Computed values

When monoclinic ordered Hf₀.₆₂₅Zr₀.₃₇₅N (P2/m, No. 10) is calculated with r²SCAN, the shortest Hf–X distance (X in the first shell) is 2.229 Å and the distance from Hf to its farthest first-shell neighbor is 2.271 Å.